Calculated properties

PBEsol+DMFT run on ScRuCo₂C in #123 finished: Sommerfeld parameter γ = 16.505 mJ/(mol K²)
PBEsol+DMFT run on HfPd₈ in #139 finished: Sommerfeld parameter γ = 14.283 mJ/(mol K²)
PBEsol+DMFT run on tetragonal dimolybdenum boride (Mo2B), +0.5% axial strain in the [001] direction finished: Sommerfeld parameter γ = 5.481 mJ/(mol K²); vs experimental value: unstrained Mo2B (I4/mcm): Sommerfeld coefficient = 8.52 mJ/(mol K²)
PBEsol+DMFT run on VCr3B8 in P6/mmm finished: Sommerfeld parameter γ = 56.27 mJ/(mol K²)